[r2SCAN] Hf-Zr-Ir compound HfZrIr [Pnma], (001)-oriented surface (remark: on (001), O next to Hf and Zr, H to Ir): dissociative chemisorption energy of H2O with fragments on neighbouring sites at the r²SCAN level = -3.29 eV